* monoclinic YGa₃N₄ in Cm: DFT (r2SCAN) unit-cell volume (Z = 2) 207.8 Å³
* Si4GeC3 in P-43m: optB88-vdW volume of the unit cell 103.4 Å³, number of atoms in the cell 8, volume per atom 12.93 Å³